DFT results

r²SCAN+rVV10 gives BaYCuTe₃ (Cmcm) an electron effective mass along the a axis of 0.29 mₑ, an electron effective mass along the b axis of 0.79 mₑ and an electron mass parallel to the c-axis of 0.83 mₑ.
r2SCAN gives MgHgPb₂As₄ (I-4) (biaxial ε∥ = +0.5%, (001) plane) an E(ε) − E(0) of 0.233 meV/atom and an average in-plane normal stress (+ tensile, − compressive) of 0.265 GPa.
HSE06 gives Zn₃GaAlSe₆(11-20) surface (R3) (Zn-terminated, with Zn₂Se₃ beneath, from the bulk band edges) a surface ionization potential (IP) of 6.42 eV.
r2SCAN predicts that La4Pd5Cu2 (P2/m) has an unscreened intraband plasma energy of 2.90 eV, a lowest volume plasmon energy Ep of 10.45 eV, a total solar absorptance of an opaque surface of 48 %, a visible light transmittance of a 10 nm film of 33 %, a bandwidth of hyperbolic dispersion of 0.00 eV and a mean imaginary dielectric constant ε₂ due to interband transitions at wavelengths of 800 to 2500 nm of 30.
r²SCAN+rVV10 gives the Ag(111)–ZnF₂(110) interface (remark: this method failed a lab check: a work of adhesion's change between two substrates) a reversible work per unit area to separate the interface into two free surfaces of 0.62 J/m^2, a metal–substrate work of adhesion Wa (not exceeding 2σ_metal) of 0.62 J/m^2 and a contact angle of 120 °.
HSE06 gives Ge on the Sb site (Ge_{Sb}) in GeSb₄S₇ (P2₁/m) (Wyckoff position 2e at (0.85, 0.25, 0.45)) (remark: further charges may be stable) a (-/+) thermodynamic transition level above the valence band edge of 0.24 eV and a (-/+) thermodynamic transition level below the conduction band edge of 1.39 eV.
r2SCAN predicts that FeIr (C2/m) has a 3d orbital population per Fe atom (occupied states) of 6.5, an occupied Fe 3d band center relative to the Fermi level of -3.53 eV, a 5d orbital population per Ir atom (occupied states) of 8.0 and an occupied Ir 5d band center relative to the Fermi level of -3.78 eV.
rVV10 gives a nanosheet of ordered GaSe₀.₂₅S₀.₇₅ (C2/m) (N = 2 layers) a surface electron affinity (EA) of 4.46 eV.